DFT results

Crystal  Space group  Method  Remark  Maximum on-site magnetic moment [Bohr magnetons]  Spontaneous magnetization [T]  Magnitude of the spin polarisation of the Fermi-level density of states [%]  FM stabilisation energy against the most favourable competing order [meV per magnetic atom]
tetragonal AlGaMnSmGe  P4/nmm, #129  DFT-r2SCAN  4f moments left out  3.64  0.00  0.00  -95